At the r2SCAN shifted to the HSE06 gap+SOC level, Tl3Bi2Cl9 [P321, #150] shows a zero-frequency electronic refractive index of 2.10, a high-frequency dielectric constant of 4.43, a refractive index at 589 nm of 2.23, an optical birefringence (λ → ∞) of 0.005, an optical birefringence at 589 nm of 0.009 and a constringence of 10.